Ti2Cr4Ga3C3 in C2/c
functional: r2SCAN
plasma frequency: 1.64 eV
rms Fermi velocity: 1.76 ×10⁵ m/s
resistivity times mean free path: 34.7 ×10⁻¹⁶ Ω m²
lowest plasma frequency: 0.99 eV
highest plasma frequency: 1.95 eV
resistivity times mean free path along best axis: 24.7 ×10⁻¹⁶ Ω m²

tetragonal SrAu₂In₆ in P4/mmm, no. 123
functional: r2SCAN
plasma frequency: 6.27 eV
rms Fermi velocity: 9.26 ×10⁵ m/s
resistivity times mean free path: 12.9 ×10⁻¹⁶ Ω m²
lowest plasma frequency: 4.03 eV
highest plasma frequency: 7.13 eV
resistivity times mean free path along best axis: 10.3 ×10⁻¹⁶ Ω m²

triclinic Hg₂HfCl₅ in P1̄, no. 2
functional: r2SCAN+rVV10
plasma frequency: 2.43 eV
rms Fermi velocity: 10.1 ×10⁵ m/s
resistivity times mean free path: 84.3 ×10⁻¹⁶ Ω m²
lowest plasma frequency: 0.15 eV
highest plasma frequency: 4.17 eV
resistivity times mean free path along best axis: 28.7 ×10⁻¹⁶ Ω m²

tetragonal Y₂CuAg₃ in P4mm, no. 99
functional: r2SCAN
plasma frequency: 4.22 eV
rms Fermi velocity: 6.04 ×10⁵ m/s
resistivity times mean free path: 17.8 ×10⁻¹⁶ Ω m²
lowest plasma frequency: 3.47 eV
highest plasma frequency: 4.55 eV
resistivity times mean free path along best axis: 15.4 ×10⁻¹⁶ Ω m²

YAu2In2 in Pmmn
functional: r2SCAN
plasma frequency: 4.33 eV
rms Fermi velocity: 8.59 ×10⁵ m/s
resistivity times mean free path: 23.8 ×10⁻¹⁶ Ω m²
lowest plasma frequency: 2.27 eV
highest plasma frequency: 5.26 eV
resistivity times mean free path along best axis: 16.8 ×10⁻¹⁶ Ω m²

monoclinic La₅Mg₂ in C2/m, no. 12
functional: r2SCAN
plasma frequency: 2.10 eV
rms Fermi velocity: 2.52 ×10⁵ m/s
resistivity times mean free path: 30.8 ×10⁻¹⁶ Ω m²
lowest plasma frequency: 1.42 eV
highest plasma frequency: 2.56 eV
resistivity times mean free path along best axis: 22.2 ×10⁻¹⁶ Ω m²

tetragonal YCu₂GaSi in I4mm, no. 107
functional: r2SCAN
plasma frequency: 6.10 eV
rms Fermi velocity: 8.79 ×10⁵ m/s
resistivity times mean free path: 12.1 ×10⁻¹⁶ Ω m²
lowest plasma frequency: 5.48 eV
highest plasma frequency: 7.17 eV
resistivity times mean free path along best axis: 9.04 ×10⁻¹⁶ Ω m²

hexagonal SrScGa₄ in P6/mmm, no. 191
functional: r2SCAN
plasma frequency: 3.47 eV
rms Fermi velocity: 5.90 ×10⁵ m/s
resistivity times mean free path: 25.7 ×10⁻¹⁶ Ω m²
lowest plasma frequency: 1.46 eV
highest plasma frequency: 4.13 eV
resistivity times mean free path along best axis: 18.6 ×10⁻¹⁶ Ω m²

RhPt2Ag in R-3m
functional: r2SCAN
plasma frequency: 6.45 eV
rms Fermi velocity: 4.76 ×10⁵ m/s
resistivity times mean free path: 6.45 ×10⁻¹⁶ Ω m²
lowest plasma frequency: 4.63 eV
highest plasma frequency: 7.19 eV
resistivity times mean free path along best axis: 5.21 ×10⁻¹⁶ Ω m²

orthorhombic Sc₅Pd₆Zn in Immm, no. 71
functional: r2SCAN
plasma frequency: 4.64 eV
rms Fermi velocity: 4.99 ×10⁵ m/s
resistivity times mean free path: 12.2 ×10⁻¹⁶ Ω m²
lowest plasma frequency: 4.20 eV
highest plasma frequency: 5.35 eV
resistivity times mean free path along best axis: 9.74 ×10⁻¹⁶ Ω m²

monoclinic Y₃AuIn₃ in C2/m, no. 12
functional: r2SCAN
plasma frequency: 2.36 eV
rms Fermi velocity: 3.54 ×10⁵ m/s
resistivity times mean free path: 34.3 ×10⁻¹⁶ Ω m²
lowest plasma frequency: 1.79 eV
highest plasma frequency: 3.11 eV
resistivity times mean free path along best axis: 21.9 ×10⁻¹⁶ Ω m²

rhombohedral Pt₃RhSe₈ in R3̄m, no. 166
functional: r2SCAN+rVV10
plasma frequency: 2.22 eV
rms Fermi velocity: 3.56 ×10⁵ m/s
resistivity times mean free path: 39.1 ×10⁻¹⁶ Ω m²
lowest plasma frequency: 1.51 eV
highest plasma frequency: 2.50 eV
resistivity times mean free path along best axis: 31.5 ×10⁻¹⁶ Ω m²

monoclinic Y₃Ru₂Si₄ in C2/m, no. 12
functional: r2SCAN
plasma frequency: 2.93 eV
rms Fermi velocity: 3.76 ×10⁵ m/s
resistivity times mean free path: 22.9 ×10⁻¹⁶ Ω m²
lowest plasma frequency: 2.21 eV
highest plasma frequency: 3.36 eV
resistivity times mean free path along best axis: 18.6 ×10⁻¹⁶ Ω m²

rhombohedral MnNi₃ in R3̄m, no. 166
functional: r2SCAN
plasma frequency: 4.79 eV
rms Fermi velocity: 3.88 ×10⁵ m/s
resistivity times mean free path: 11.1 ×10⁻¹⁶ Ω m²
lowest plasma frequency: 4.09 eV
highest plasma frequency: 5.10 eV
resistivity times mean free path along best axis: 10.2 ×10⁻¹⁶ Ω m²

orthorhombic Ca₆Ir₂Au in Immm, no. 71
functional: r2SCAN
plasma frequency: 2.16 eV
rms Fermi velocity: 3.53 ×10⁵ m/s
resistivity times mean free path: 39.5 ×10⁻¹⁶ Ω m²
lowest plasma frequency: 2.09 eV
highest plasma frequency: 2.23 eV
resistivity times mean free path along best axis: 38.4 ×10⁻¹⁶ Ω m²

IrPt2Zn4 in Cmmm
functional: r2SCAN
plasma frequency: 4.63 eV
rms Fermi velocity: 6.67 ×10⁵ m/s
resistivity times mean free path: 16.4 ×10⁻¹⁶ Ω m²
lowest plasma frequency: 3.53 eV
highest plasma frequency: 5.18 eV
resistivity times mean free path along best axis: 13.0 ×10⁻¹⁶ Ω m²

Ni9InGa2 in P4/mmm
functional: r2SCAN
plasma frequency: 3.80 eV
rms Fermi velocity: 3.41 ×10⁵ m/s
resistivity times mean free path: 13.6 ×10⁻¹⁶ Ω m²
lowest plasma frequency: 3.43 eV
highest plasma frequency: 3.97 eV
resistivity times mean free path along best axis: 12.5 ×10⁻¹⁶ Ω m²

tetragonal La₂Sn in I4/mmm, no. 139
functional: r2SCAN
plasma frequency: 2.00 eV
rms Fermi velocity: 3.35 ×10⁵ m/s
resistivity times mean free path: 45.0 ×10⁻¹⁶ Ω m²
lowest plasma frequency: 1.78 eV
highest plasma frequency: 2.10 eV
resistivity times mean free path along best axis: 42.2 ×10⁻¹⁶ Ω m²

monoclinic Sc₂Zr₃Ge₄ in P2₁/c, no. 14
functional: r2SCAN
plasma frequency: 2.09 eV
rms Fermi velocity: 2.38 ×10⁵ m/s
resistivity times mean free path: 28.6 ×10⁻¹⁶ Ω m²
lowest plasma frequency: 1.82 eV
highest plasma frequency: 2.35 eV
resistivity times mean free path along best axis: 23.1 ×10⁻¹⁶ Ω m²

tetragonal Cu₂PdGa in P4/mmm, no. 123
functional: r2SCAN
plasma frequency: 7.16 eV
rms Fermi velocity: 7.75 ×10⁵ m/s
resistivity times mean free path: 8.07 ×10⁻¹⁶ Ω m²
lowest plasma frequency: 6.34 eV
highest plasma frequency: 7.54 eV
resistivity times mean free path along best axis: 7.94 ×10⁻¹⁶ Ω m²

orthorhombic SrMgAuZn₂ in Imm2, no. 44
functional: r2SCAN
plasma frequency: 5.88 eV
rms Fermi velocity: 7.61 ×10⁵ m/s
resistivity times mean free path: 11.5 ×10⁻¹⁶ Ω m²
lowest plasma frequency: 5.56 eV
highest plasma frequency: 6.11 eV
resistivity times mean free path along best axis: 10.2 ×10⁻¹⁶ Ω m²

tetragonal BaMn₂Ge₂ in I4/mmm, no. 139
functional: r2SCAN
plasma frequency: 0.88 eV
rms Fermi velocity: 2.01 ×10⁵ m/s
resistivity times mean free path: 136 ×10⁻¹⁶ Ω m²
lowest plasma frequency: 0.76 eV
highest plasma frequency: 0.93 eV
resistivity times mean free path along best axis: 121 ×10⁻¹⁶ Ω m²

orthorhombic Ca₃Rh₆P₅ in Pmmn, no. 59
functional: r2SCAN
plasma frequency: 2.57 eV
rms Fermi velocity: 2.87 ×10⁵ m/s
resistivity times mean free path: 23.7 ×10⁻¹⁶ Ω m²
lowest plasma frequency: 1.88 eV
highest plasma frequency: 3.00 eV
resistivity times mean free path along best axis: 17.7 ×10⁻¹⁶ Ω m²

orthorhombic Sr₂Pd₃Sb₃ in Immm, no. 71
functional: r2SCAN+rVV10
plasma frequency: 3.30 eV
rms Fermi velocity: 5.80 ×10⁵ m/s
resistivity times mean free path: 29.1 ×10⁻¹⁶ Ω m²
lowest plasma frequency: 2.78 eV
highest plasma frequency: 3.62 eV
resistivity times mean free path along best axis: 24.1 ×10⁻¹⁶ Ω m²

cubic VWMoRu in F4̄3m, no. 216
functional: r2SCAN
plasma frequency: 5.51 eV
rms Fermi velocity: 4.54 ×10⁵ m/s
resistivity times mean free path: 7.94 ×10⁻¹⁶ Ω m²
spin polarisation of current: 32 %

Sr2Ca3Mg4 in P-3m1
functional: r2SCAN
plasma frequency: 4.01 eV
rms Fermi velocity: 4.96 ×10⁵ m/s
resistivity times mean free path: 16.1 ×10⁻¹⁶ Ω m²
lowest plasma frequency: 3.90 eV
highest plasma frequency: 4.23 eV
resistivity times mean free path along best axis: 14.9 ×10⁻¹⁶ Ω m²

orthorhombic Mg₅Au₆Zn in Immm, no. 71
functional: r2SCAN
plasma frequency: 7.81 eV
rms Fermi velocity: 12.6 ×10⁵ m/s
resistivity times mean free path: 10.5 ×10⁻¹⁶ Ω m²
lowest plasma frequency: 7.36 eV
highest plasma frequency: 8.24 eV
resistivity times mean free path along best axis: 9.56 ×10⁻¹⁶ Ω m²

rhombohedral Ni₃PtSe₈ in R3̄m, no. 166
functional: r2SCAN+rVV10
plasma frequency: 2.54 eV
rms Fermi velocity: 4.16 ×10⁵ m/s
resistivity times mean free path: 32.4 ×10⁻¹⁶ Ω m²
lowest plasma frequency: 2.52 eV
highest plasma frequency: 2.60 eV
resistivity times mean free path along best axis: 29.8 ×10⁻¹⁶ Ω m²

ScMnZn11 in C2/m
functional: r2SCAN
plasma frequency: 3.47 eV
rms Fermi velocity: 5.42 ×10⁵ m/s
resistivity times mean free path: 24.4 ×10⁻¹⁶ Ω m²
lowest plasma frequency: 3.08 eV
highest plasma frequency: 4.00 eV
resistivity times mean free path along best axis: 19.8 ×10⁻¹⁶ Ω m²

trigonal Sc₃IrCu₂ in P3̄m1, no. 164
functional: r2SCAN
plasma frequency: 4.11 eV
rms Fermi velocity: 4.24 ×10⁵ m/s
resistivity times mean free path: 12.9 ×10⁻¹⁶ Ω m²
lowest plasma frequency: 3.84 eV
highest plasma frequency: 4.24 eV
resistivity times mean free path along best axis: 12.0 ×10⁻¹⁶ Ω m²

tetragonal Ba₃Zr₂O₆ in I4/mmm, no. 139
functional: r2SCAN
plasma frequency: 1.45 eV
rms Fermi velocity: 3.67 ×10⁵ m/s
resistivity times mean free path: 89.2 ×10⁻¹⁶ Ω m²
lowest plasma frequency: 0.07 eV
highest plasma frequency: 1.77 eV
resistivity times mean free path along best axis: 59.5 ×10⁻¹⁶ Ω m²

Ag6BiBr12 in R-3
functional: r2SCAN+rVV10
plasma frequency: 0.76 eV
rms Fermi velocity: 0.96 ×10⁵ m/s
resistivity times mean free path: 86.1 ×10⁻¹⁶ Ω m²
lowest plasma frequency: 0.23 eV
highest plasma frequency: 0.92 eV
resistivity times mean free path along best axis: 59.8 ×10⁻¹⁶ Ω m²